DFT results

| Compound | Space group | Theory | Remark | Result |
|---|---|---|---|---|
| trigonal Rb2Si4O9 | P31m, trigonal | r2SCAN+rVV10 | - | conventional cell volume 757.3 Å³; number of formula units Z 3 |
| monoclinic ZnGa5Al6Nb3O24 | Cm, monoclinic | DFT-r2SCAN | - | unit cell volume (78 atoms) 849.4 Å³; volume per atom 10.89 Å³ |
| Pb3GeS4 | Pmn21 | DFT-r2SCAN | - | volume of the conventional unit cell (Z = 2) 414.6 Å³ |
| tetragonal Pt4TiPd3Si2Ge2 | I4mm, tetragonal | DFT-PBEsol | - | volume of the conventional unit cell (Z = 2) 367.1 Å³; volume per atom 15.30 Å³ |
| hexagonal Ga2Sb | P6_3/mmc, hexagonal | DFT-r2SCAN | - | unit cell volume (Z = 2) 131.6 Å³; volume per atom 21.93 Å³ |
| Ba4SiBr4 | C2/m | DFT-PBEsol | - | unit cell volume (18 atoms) 755.3 Å³ |
| monoclinic CuAu3Ag8 | C2/m, monoclinic | EAM (force field) | - | cell volume 395.4 Å³; number of formula units Z 2 |
| monoclinic Cu3Bi3Te5Se | Cm, monoclinic | DFT-PBEsol | doubtful: the cells may differ in a second way, such as a distortion that only some of them made, so their differences needn't come from the stated change | volume of the unit cell (Z = 2) 635.0 Å³; volume per atom 26.46 Å³ |
| InAg2SnBi | C2/m | DFT-r2SCAN | - | volume of the unit cell 506.6 Å³; number of formula units Z 4 |
| NbWVC3 | Amm2 | MS-B86bl | - | unit-cell volume (12 atoms) 125.1 Å³; volume per atom 10.43 Å³ |
| Ba2AuGaH8 | P4mm | PBE+D3(BJ) | - | unit cell volume (Z = 1) 157.8 Å³ |
| Nb5SiB2 | I4/mcm | DFT-r2SCAN | - | unit-cell volume (32 atoms) 454.4 Å³ |
| orthorhombic Mg2Ag3In | Cmmm, orthorhombic | DFT-r2SCAN | - | unit cell volume 445.0 Å³; number of formula units Z 4 |
| cubic Li3TeF | Pm-3m, cubic | r2SCAN+rVV10 | - | conventional cell volume (5 atoms) 72.90 Å³; volume per atom 14.58 Å³ |
| tetragonal Ba2MgS2Cl2 | I4/mmm, tetragonal | DFT-r2SCAN | - | volume of the conventional unit cell 390.7 Å³; number of formula units Z 2 |
| Li2Sr2PBi | P-6m2 | DFT-r2SCAN | - | cell volume V (Z = 1) 155.0 Å³ |
| rock-salt KCl | Fm-3m | PET-OMAD-S (machine-learned potential) | - | unit-cell volume 243.2 Å³; number of atoms in the cell 8 |
| PaReCo | Imma | DFT-r2SCAN | - | unit-cell volume (Z = 4) 201.5 Å³; volume per atom 16.79 Å³ |
| cubic In3Pb | Pm-3m, cubic | PET-OMat-S (machine-learned potential) | - | volume of the conventional unit cell 115.4 Å³; number of atoms in the cell 4 |
| monoclinic FeAl8Mo7O24 | Pm, monoclinic | r2SCAN+U | - | cell volume V 475.2 Å³; number of atoms in the cell 40 |
| cubic CoIr7 | Fm-3m, cubic | DFT (LDA) | doubtful | volume of the conventional unit cell 433.5 Å³; number of atoms in the cell 32 |
| trigonal Hg2Zn4SeTe5 | P3m1, trigonal | Stillinger-Weber (force field) | - | cell volume 349.9 Å³; number of formula units Z 1 |
| orthorhombic TiP2Se2S4 | Fdd2, orthorhombic | r2SCAN+rVV10 | - | unit cell volume 1859 Å³; number of formula units Z 8 |
| Cu2Sb-type MnAlGe | P4/nmm | DFT-PBEsol | - | volume of the unit cell (Z = 2) 86.28 Å³ |
| CdZn4S3Se2 | I-4m2 | Stillinger-Weber (force field) | - | unit cell volume 437.4 Å³; number of formula units Z 2 |
| orthorhombic HfZrTiN3 | Imm2, orthorhombic | MACE-MPA-0 (machine-learned potential) | - | conventional cell volume 135.3 Å³; number of formula units Z 2 |
| Nb2W5 | R-3m | DFT-r2SCAN | - | volume of the unit cell (hexagonal axes, 21 atoms) 344.6 Å³ |
| hexagonal SrAlGa4 | P6/mmm, hexagonal | rMS-RPBEl | - | volume of the unit cell 126.3 Å³; number of atoms in the cell 6; volume per atom 21.05 Å³ |
| triclinic Zn3VO5 | P-1, triclinic | r2SCAN+U | - | conventional cell volume 213.5 Å³; number of formula units Z 2 |
| tetragonal NaCa14Ru(O2)16 | I4/mmm, tetragonal | DFT-r2SCAN | - | cell volume 1150 Å³; number of formula units Z 2 |
| Mg3ZnO4 | Cmmm | r2SCAN+D4 | - | volume of the conventional unit cell 149.2 Å³; number of atoms in the cell 16; volume per atom 9.326 Å³ |
| monoclinic Na2CePrS4 | P2/m, monoclinic | DFT-r2SCAN | - | cell volume V 199.3 Å³; number of atoms in the cell 8 |